DFT results

Within r²SCAN, Pt2PdY (P4/mmm) is found to have an atomic volume of 17 Å³/atom.
TiBaRa2O5 (P4/mmm) was studied in r²SCAN, where its calculated VBM–CBM gap equals 2.1 eV.
A sheet of AgNO2 (Imm2) (3-layer) was studied in PET-OMAD-S+D3(BJ) (machine-learned potential), where its cleavage energy equals 0.5 J/m².
Cd2SSe (P-4m2) was studied in GW (G0W0@PBE), where its calculated smallest direct gap equals 1.548 eV.